Simulation summary

crystal, space group, functional, effective mass of electrons [m_e]
Mg2CdZn2Se5 (magnesium cadmium zinc selenide), I-4m2, GGA-PBEsol, 0.12
HfB4H16, P-43m, r2SCAN+rVV10, 1.20
BAl3P2As2, Cmm2, optB88-vdW, 0.24
CsK2In2I5 (cesium potassium indium iodide), C2/m, r²SCAN, 0.59
BiPCl, C2/m, r2SCAN+rVV10, 0.39